Simulation summary

compound; space group; system; method; remark; result
C19H24Cl2N2O9; P1, no. 1; -; DFT-HSE06; -; "calculated min. direct gap 3.93 eV; calculated fundamental gap including spin–orbit effects 3.76 eV"
La3ZnGaSe7; P63; Al on Zn's site; DFT-HSE06; -; "(+/0) level relative to the valence band maximum 1.36 eV; (+/0) level's depth below the conduction band minimum 1.09 eV; (0/-) level relative to the valence band maximum 1.75 eV; (0/-) level's depth below the conduction band minimum 0.70 eV"
Sc2PdSi2; C2/m; -; DFT-r2SCAN; -; "C11 193 GPa; C12 101 GPa; C13 78.4 GPa; C22 202 GPa; C23 69.9 GPa; C33 212 GPa"
YTeCl; -; sheet, on the lattice of BiTeCl; DFT-HSE06; -; calculated Eg 2.85 eV
GdPd2Ge; Pnma, no. 62; -; DFT-r2SCAN; -; net magnetic moment μ 1.80 μB/atom
Y6IrIn2; Amm2; -; DFT-r2SCAN; -; "resistivity–mean free path product along the worst axis 56.3 ×10⁻¹⁶ Ω m²; degree of transport spin polarisation 3 %"
NbSeCl3; P2/c; -; HSE06 with spin–orbit coupling; -; "undoped Seebeck coefficient along the second-best conducting direction at 900 K 236 μV/K; undoped Seebeck coefficient along the third-best conducting direction at 900 K 392 μV/K"
AuSb; P63/mmc; -; DFT-r2SCAN; -; "spectral width of the indefinite-permittivity range 0.00 eV; mean imaginary dielectric constant ε₂ due to interband transitions at wavelengths of 800 to 2500 nm 26"
Mo2Ga2C; P6_3/mmc, no. 194; -; DFT-r2SCAN; -; "average linear thermal expansion coefficient at 300 K 7.7 10⁻⁶/K; mean CLTE, 300 K to 1000 K 8.5 10⁻⁶/K; coefficient of thermal expansion at 300 K in the full quasiharmonic approximation 8.0 10⁻⁶/K; Gruneisen constant at 300 K 1.46; thermal pressure slope αV·KT at 300 K 3.6 MPa/K; ZPE-induced relative change in equilibrium volume 0.46 % of volume"
Tl2UO2(PO4)2; P-1, no. 2; -; DFT-r2SCAN; -; "occupation n_5f per U atom 2.6; DOS-weighted average of E − E_VBM over occupied U 5f states -1.82 eV; occupation n_3p per P atom 1.1; DOS-weighted average of E − E_VBM over occupied P 3p states -5.05 eV; occupation n_2p per O atom 4.8; DOS-weighted average of E − E_VBM over occupied O 2p states -2.75 eV"
Mg3ZnO4; Cmmm, no. 65; (010)-oriented surface, top layer Mg2O2, then MgZnO2, from the bulk band edges; DFT-HSE06; -; E_vac − E_VBM 5.96 eV
TlTmS2; R-3m, no. 166; (10-14)-oriented surface, top layer S, then TlTm, from the bulk band edges; r2SCAN+rVV10; 4f levels left out; E_vac − E_VBM 4.36 eV